[r2SCAN+rVV10 with HSE06 band edges] Sn3TeSe8 (R-3m), Sn_Se center, Wyckoff position 18h (0.16, 0.84, 0.08): number of unpaired electrons in the +3 charge state = 1, number of unpaired electrons in the +2 charge state = 0.00, number of unpaired electrons in the +1 charge state = 1
[r2SCAN with HSE06 band edges] α-La2WO6, La_i center (remark: further charges may be stable): number of unpaired electrons in the +3 charge state = 0.00, number of unpaired electrons in the +2 charge state = 1
[r2SCAN with HSE06 band edges] Zn2SnSiAs4 (I-4), v_Sn center (remark: further charges may be stable): number of unpaired electrons in the +2 charge state = 0.00, number of unpaired electrons in the +1 charge state = 1, number of unpaired electrons in the 0 charge state = 0.00, number of unpaired electrons in the -3 charge state = 1
[r2SCAN with HSE06 band edges] alpha-AgSbS2 (C2/c), S on Sb's site: number of unpaired electrons in the +1 charge state = 0.00, number of unpaired electrons in the 0 charge state = 1, number of unpaired electrons in the -1 charge state = 0.00
[r2SCAN with HSE06 band edges] clinopyroxene ZnSiO3, Si_Zn center, reduced coordinates (0, 0.77, 0.25), position 4e (remark: further charges may be stable): number of unpaired electrons in the +2 charge state = 0.00, number of unpaired electrons in the +1 charge state = 1, number of unpaired electrons in the 0 charge state = 0.00
[r2SCAN+rVV10 with HSE06 band edges] Cs3AsS4 (Pnma), N on S's site, site 4c at 0.21 0.25 0.75: number of unpaired electrons in the +2 charge state = 1, number of unpaired electrons in the +1 charge state = 2, number of unpaired electrons in the 0 charge state = 1, number of unpaired electrons in the -1 charge state = 0.00
[r2SCAN with HSE06 band edges] Ge(SO3)2 (P21/c), Cl_O center, reduced coordinates (0.3, 0.72, 0.59), position 4e: number of unpaired electrons in the +1 charge state = 0.00, number of unpaired electrons in the 0 charge state = 1, number of unpaired electrons in the -1 charge state = 0.00
[r2SCAN+rVV10 with HSE06 band edges] MgCdTe2 (Pmn21), Te_Cd center: number of unpaired electrons in the +2 charge state = 0.00, number of unpaired electrons in the +1 charge state = 1, number of unpaired electrons in the 0 charge state = 0.00, number of unpaired electrons in the -2 charge state = 0.00
[r2SCAN with HSE06 band edges] wolframite-type MgMoO4, v_Mo center: number of unpaired electrons in the +4 charge state = 2, number of unpaired electrons in the +3 charge state = 1, number of unpaired electrons in the +2 charge state = 0.00, number of unpaired electrons in the +1 charge state = 1, number of unpaired electrons in the 0 charge state = 0.00, number of unpaired electrons in the -1 charge state = 1
[r2SCAN with HSE06 band edges] Mg8B5N10I (Imma), Si on B's site, site 8h at 0 0.04 0.65: number of unpaired electrons in the +1 charge state = 0.00, number of unpaired electrons in the 0 charge state = 1, number of unpaired electrons in the -1 charge state = 0.00
[r2SCAN+rVV10 with HSE06 band edges] Rb5LiO2Te (P4/mmm), Te_O center: number of unpaired electrons in the +1 charge state = 1, number of unpaired electrons in the 0 charge state = 0.00
[r2SCAN+rVV10 with HSE06 band edges] SrCa2Se3 (P-3m1), v_Sr center: number of unpaired electrons in the -1 charge state = 1, number of unpaired electrons in the -2 charge state = 0.00